Computed values

When LuCu2O4 (I41/a) (gap: own, wavelength: 248, period: 100, width: 30, height: 150) is calculated with Meep, on r2SCAN with the gap of VASP's r2SCAN, the wire-grid extinction ratio (ER) at λ = 248 nm is 9.5 dB and the optical transmission through the wire-grid polarizer (WGP) at 248 nm is 58 %.

We ran Meep, on r2SCAN+U with the gap of HSE06 on TiNbO3N (C2/m) and found that its wire-grid extinction ratio (ER) at λ = 248 nm is 50.7 dB and its optical transmission through the wire-grid polarizer (WGP) at 248 nm is 40 %.

When spinel cadmium manganite is calculated with Meep, on r2SCAN with the gap of HSE06, the wire-grid extinction ratio (ER) at λ = 248 nm is 11.2 dB and the optical transmission through the wire-grid polarizer (WGP) at 248 nm is 67 %.